Simulation summary

| formula | symmetry | method | cell volume V (20 atoms) [Å³] |
|---|---|---|---|
| monoclinic CaSiSe3 | No. 14 | r²SCAN+rVV10 | 533.4 |